Y₄Co₃Ga₁₆ [P4/mmm, No. 123] / r²SCAN, quasi-harmonic to first order, at constant pressure, with the electrons' part, if any / CP (r²SCAN, T = 300 K) 557 J/(mol K)
C₂H₃KN₈O₂ [P1̄, No. 2] / r²SCAN+rVV10 / Cv(50 K) 43 J/(mol K) / Cv(100 K) 91 J/(mol K) / Cv(200 K) 142 J/(mol K) / Cv(298 K) 186 J/(mol K) / Cv(600 K) 282 J/(mol K) / Cv(1000 K) 336 J/(mol K)